{"compound": "SrBeF4", "space_group": "P21/c", "method": "DFT-r2SCAN", "mean Bader basin volume (Sr) [Å³]": 16.3, "mean Bader basin volume (Be) [Å³]": 1.3, "mean Bader basin volume (F) [Å³]": 14.1}